Crystal & Symmetry & Method & Result \\
\hline
UOs2 & P63/mmc, #194 & r2SCAN & U spin moment magnitude (with SOC) 1.56 Bohr magnetons; Os spin moment magnitude (with SOC) 0.14 Bohr magnetons; total spin magnetic moment with spin-orbit coupling 1.53 μB per formula unit \\
Fr2NaUCl6 & Fm-3m, #225 & r²SCAN+U & U spin moment magnitude (with SOC) 2.60 Bohr magnetons; total spin magnetic moment with spin-orbit coupling 2.90 μB per formula unit \\
SnMoO2 & P2/c, #13 & r²SCAN+U+rVV10 & Mo spin moment magnitude (with SOC) 1.75 Bohr magnetons \\
Mn2TaGa & Fm-3m, #225 & r2SCAN & Mn spin moment magnitude (with SOC) 3.12 Bohr magnetons; Ta spin moment magnitude (with SOC) 0.81 Bohr magnetons; total spin magnetic moment with spin-orbit coupling 5.02 μB per formula unit \\
MnPtAuZn & P4mm, #99 & r2SCAN & Mn spin moment magnitude (with SOC) 4.05 Bohr magnetons \\
pyrochlore Yb2V2O7 & - & r²SCAN+U & Yb spin moment magnitude (with SOC) 0.74 Bohr magnetons; V spin moment magnitude (with SOC) 0.77 Bohr magnetons; total spin magnetic moment with spin-orbit coupling 0.17 μB per formula unit \\
NiTeI2 & P21/m & r²SCAN+U+rVV10 & Ni spin moment magnitude (with SOC) 1.34 Bohr magnetons \\
NiCoSb2S2 & P21, #4 & r2SCAN & Ni spin moment magnitude (with SOC) 0.53 Bohr magnetons; Co spin moment magnitude (with SOC) 0.63 Bohr magnetons; total spin magnetic moment with spin-orbit coupling 1.00 μB per formula unit \\
FeTi3Sn2(PO4)6 & P1, #1 & r²SCAN+U & Fe spin moment magnitude (with SOC) 3.44 Bohr magnetons; total spin magnetic moment with spin-orbit coupling 4.00 μB per formula unit \\
BiFe2InO6 & R3, #146 & r²SCAN+U & Fe spin moment magnitude (with SOC) 3.91 Bohr magnetons \\
MnSc2HfS6 & R3, #146 & r2SCAN & Mn spin moment magnitude (with SOC) 4.30 Bohr magnetons \\
FeOsO4 & I41md & r²SCAN+U & Fe spin moment magnitude (with SOC) 3.90 Bohr magnetons; Os spin moment magnitude (with SOC) 1.07 Bohr magnetons \\
Fe2TiSn & P4/mmm & r2SCAN & Fe spin moment magnitude (with SOC) 2.76 Bohr magnetons; Ti spin moment magnitude (with SOC) 0.82 Bohr magnetons; total spin magnetic moment with spin-orbit coupling 4.24 μB per formula unit \\
KCe2I6 & P-31m, #162 & r²SCAN+U & Ce spin moment magnitude (with SOC) 1.40 Bohr magnetons \\
YAmO4 & R-3m & r2SCAN & Am spin moment magnitude (with SOC) 3.90 Bohr magnetons; O spin moment magnitude (with SOC) 0.14 Bohr magnetons; total spin magnetic moment with spin-orbit coupling 3.86 μB per formula unit \\
Na4CmO4 & C2/m, #12 & r2SCAN & magnitude of the Cm spin magnetic moment with spin-orbit coupling 5.33 Bohr magnetons \\
Pb3U2Se8 & C2/m, #12 & r²SCAN+rVV10 & U spin moment magnitude (with SOC) 1.25 Bohr magnetons \\
NiMn3Cm4O12 & P-1, #2 & r²SCAN+U & Ni spin moment magnitude (with SOC) 1.65 Bohr magnetons; magnitude of the Cm spin magnetic moment with spin-orbit coupling 6.20 Bohr magnetons; total spin magnetic moment with spin-orbit coupling 14.34 μB per formula unit \\
NaTl2CeI6 & R3, #146 & r²SCAN+U & Ce spin moment magnitude (with SOC) 1.02 Bohr magnetons; total spin magnetic moment with spin-orbit coupling 0.99 μB per formula unit \\
Hf3Zr3MnSb2 & P-62m, #189 & r2SCAN & Mn spin moment magnitude (with SOC) 2.78 Bohr magnetons \\
Tl2AcPuS4 & P2/m, #10 & r²SCAN+rVV10 & Pu spin moment magnitude (with SOC) 4.56 Bohr magnetons; total spin magnetic moment with spin-orbit coupling 4.84 μB per formula unit \\
Rb2OsCl6 & I4/mmm, #139 & r²SCAN+rVV10 & Os spin moment magnitude (with SOC) 1.06 Bohr magnetons \\
BaPaAs2 & R-3m, #166 & r²SCAN+rVV10 & Pa spin moment magnitude (with SOC) 0.55 Bohr magnetons; total spin magnetic moment with spin-orbit coupling 0.67 μB per formula unit \\
Ac2Fe2Ge2N & C2/m, #12 & r2SCAN & Fe spin moment magnitude (with SOC) 2.52 Bohr magnetons \\